* monoclinic ordered GeTe<sub>0.5</sub>S<sub>0.5</sub> [P2<sub>1</sub>/m, no. 11]: r2SCAN modulus of elasticity in shear 17 GPa, Young's modulus (Y) 40 GPa